First-principles data

Task: estimate the r2SCAN result for the strontium indium oxide SrIn$_{2}$O$_{4}$ (space group Fd$\bar{3}$m).
Answer: conventional cell volume 849.5 Å³ and number of formula units Z 8

Task: estimate the BEEF-vdW result for PbSi$_{2}$CGe$_{2}$ (space group Imm2).
Answer: conventional cell volume (12 atoms) 271.0 Å³

Task: estimate the vdW-DF3-opt2 result for the barium lanthanum telluride BaLaTe$_{2}$ (space group C2/m).
Answer: conventional cell volume (8 atoms) 298.5 Å³ and volume per atom 37.32 Å³

Task: estimate the r2SCAN result for the tantalum vanadium mercury boride Ta$_{3}$V$_{6}$Hg$_{2}$B$_{16}$ (space group R$\bar{3}$m).
Answer: conventional cell volume (hexagonal axes) 763.8 Å³, number of formula units Z 3 and volume per atom 9.430 Å³

Q: What does r2SCAN+rVV10 give for the thorium sulfide ThS (space group Fm$\bar{3}$m)?
A: The conventional cell volume is 185.7 Å³ and the number of formula units Z is 4.

Q: What does vdW-DF2 give for MgCu$_{2}$Zn$_{4}$ intermetallic (space group I4/mmm)?
A: The conventional cell volume (14 atoms) is 231.6 Å³.

Q: What does PBEsol give for monoclinic Ca2RuSbO6 (space group C2/m)?
A: The conventional cell volume (20 atoms) is 238.4 Å³ and the volume per atom is 11.92 Å³.

Task: estimate the r2SCAN result for Pd$_{2}$Pt$_{4}$Sn intermetallic (space group P1).
Answer: conventional cell volume (14 atoms) 221.1 Å³